Simulation summary

LuCoF₆ [R3̄, No. 148] / PBEsol / bulk elastic modulus 10 GPa
Sr₄V₃O₁₀ [I4/mmm, No. 139] / r2SCAN / bulk elastic modulus 169 GPa
sulphotsumoite (Bi₃Te₂S) / r2SCAN+rVV10 / bulk elastic modulus 34 GPa
CaMgO₂ [R3̄m, No. 166] / r2SCAN / bulk elastic modulus 136 GPa